Calculations on Fe$_{2}$Ga (Pnma) with r2SCAN yield a volume per atom of 12.4 A^3/atom.
Calculations on RbKNaBi (F$\bar{4}$3m) with PBEsol yield a lowest zone-center optical phonon frequency (negative if imaginary) of 56.05 1/cm.